{"compound": "BaBiBSe4", "space_group": "P21/m", "method": "r2SCAN+rVV10", "V_zz(Ba) [×10²¹ V/m²]": 5.55, "asymmetry parameter of the electric field gradient at Ba": 0.25, "magnitude of e²qQ/h at the Ba site [MHz]": 31.7, "highest pure quadrupole resonance frequency of barium [MHz]": 16.0, "V_zz(Bi) [×10²¹ V/m²]": 23.0, "asymmetry parameter of the electric field gradient at Bi": 0.33}
{"compound": "Ba₈O₂₄Ti₇Zr", "space_group": "I4mm", "system": "neutral vacancy on the Zr sublattice (V_Zr), at the Zr-rich extreme", "method": "r²SCAN", "formation energy [eV]": 14.61}
{"compound": "Ge₃Si₄Sn₃", "space_group": "R3m", "method": "r²SCAN", "volume [Å³/atom]": 25.1}
{"compound": "AgCaGaMg", "space_group": "F4̄3m", "method": "r²SCAN", "unit cell dimension a [Å]": 6.972}
{"compound": "Nd2Cd6O9", "space_group": "P-31m", "method": "Meep, on r2SCAN with the gap of HSE06", "WGP extinction ratio at 193 nm [dB]": 14.6, "transmittance of the wire-grid polariser at a wavelength of 193 nm [%]": 45}
{"compound": "α-quartz GeO₂", "system": "Al–Al defect pair (Al_Ge–Al_Ge)", "method": "r²SCAN", "pairing energy for Al_Ge⁻ + Al_Ge⁰ → (Al_Ge-Al_Ge)⁻ (positive if bound) [eV]": 0.35, "pairing energy for Al_Ge⁻ + Al_Ge⁻ → (Al_Ge-Al_Ge)²⁻ (positive if bound) [eV]": -1.03}
{"compound": "CClLa₂N₃", "space_group": "Cmmm", "system": "at T = 600 K", "method": "r²SCAN", "frequency ω at which the normalized cumulative κ_L reaches 50% [cm⁻¹]": 65, "frequency ω at which the normalized cumulative κ_L reaches 90% [cm⁻¹]": 253}
{"compound": "RuS₆Ti₃", "space_group": "R3̄", "method": "r²SCAN", "C15 [GPa]": -3.7}
{"compound": "AgScP2Se6", "space_group": "P-31c", "system": "Br on Se's site", "method": "r2SCAN+rVV10 with HSE06 band edges", "unpaired-spin count for q = +1": 0.00, "unpaired-spin count for q = 0": 1, "unpaired-spin count for q = -1": 0.00}
{"compound": "C₁₃H₁₆BNO₂", "space_group": "C2/c", "method": "r2SCAN+rVV10", "C44 [GPa]": 2.8, "C55 [GPa]": 3.7, "C66 [GPa]": 1.3, "C15 [GPa]": -0.5, "C25 [GPa]": 2.4, "C35 [GPa]": -2.3}
{"compound": "AsLa₄", "space_group": "Pm3̄m", "method": "SevenNet-0 (machine-learned potential)", "lowest zone-center optical phonon frequency (negative if imaginary) [cm⁻¹]": 21.23}
{"compound": "CsRbS₃Ti", "space_group": "C2/m", "method": "r2SCAN+rVV10", "shear modulus μ [GPa]": 8.6, "Young's modulus of elasticity [GPa]": 22.6, "Poisson's coefficient ν": 0.31, "density [g/cm³]": 3.10, "inverse volume compressibility [GPa]": 19.3, "elastic anisotropy (universal index)": 2.1}
{"compound": "B₈GaNi₉", "space_group": "Cmcm", "method": "r²SCAN", "V_zz(Ga) [×10²¹ V/m²]": 3.05, "asymmetry parameter of the electric field gradient at Ga": 0.16, "magnitude of e²qQ/h at the Ga site [MHz]": 12.6, "highest pure quadrupole resonance frequency of gallium [MHz]": 6.34}
{"compound": "BaHN", "space_group": "I4mm", "method": "r2SCAN+D3(BJ)", "ΔE_f [eV atom⁻¹]": -0.79, "observed": "BaHN (Fm-3m): formation enthalpy -225 kJ/mol, or -0.777 eV/atom (298 K)"}
{"compound": "CaRh₂Sn₂ (001)", "space_group": "P4/nmm", "system": "top layer Rh, then 2 Sn", "method": "r²SCAN", "work function [eV]": 4.25}
{"compound": "NaTiO(PO4)", "space_group": "P21/c", "method": "r²SCAN", "inverse volume compressibility [GPa]": 91.7}
{"compound": "Ba₄CaSe₅", "space_group": "R3̄m", "method": "r2SCAN+rVV10", "energy above the convex hull [meV atom⁻¹]": 27, "cohesive energy per atom [eV atom⁻¹]": 4.82, "density [g/cm³]": 4.82}
{"compound": "O₄Sn₂Ti", "space_group": "P4₂/mbc", "system": "at T = 300 K", "method": "r²SCAN", "lattice thermal conductivity along the a axis [W m-1 K-1]": 2.2, "lattice thermal conductivity κ_l in the b direction [W m-1 K-1]": 2.2, "lattice thermal conductivity κ_l in the c direction [W m-1 K-1]": 5.6}
{"compound": "Sr2Ir4GeSb3", "space_group": "P-4m2", "method": "r²SCAN", "ΔE_f [eV atom⁻¹]": -0.59}
{"compound": "alpha-CaF₂", "system": "La–Na defect pair (La_Ca–Na_Ca)", "method": "HSE06", "net spin moment at charge +1 [μ_B]": 1, "net spin moment at charge 0 [μ_B]": 0, "net spin moment at charge -1 [μ_B]": 1}
{"compound": "AlFe₂Nd", "space_group": "Pmma", "method": "r2SCAN+DMFT at 600 K with a fixed double counting", "remark": "4f levels left out; 4f moments left out", "relative DMFT spectral weight of the magnetic ions at the poorer gap edge (taken as 0 for no gap or a gap set by a wide band) [%]": 0.00, "DMFT lasting moment m averaged over the Fe sites [μ_B]": 1.35}
{"compound": "Y3BiO7", "space_group": "Cmcm", "method": "r²SCAN", "calculated minimum vertical band gap in the presence of SOC [eV]": 2.18}
{"compound": "KO₄Tl₂V", "space_group": "Pmn2₁", "method": "r2SCAN+rVV10 shifted to the HSE06 gap", "index of refraction for a-polarized light (589 nm)": 2.20, "n (E ∥ b, λ = 589 nm)": 2.19, "n_c(589 nm)": 2.25}
{"compound": "Tl2SnTe3", "space_group": "Pnma", "system": "119Sn Mössbauer spectrum", "method": "r2SCAN+rVV10", "isomeric shift of Sn referred to CaSnO₃ or SnO₂ [mm/s]": 1.95, "quadrupole splitting (QS) at the Sn site [mm/s]": -0.50, "V_zz(Sn) [×10²¹ V/m²]": 6.04, "asymmetry parameter of the electric field gradient at Sn": 0.22}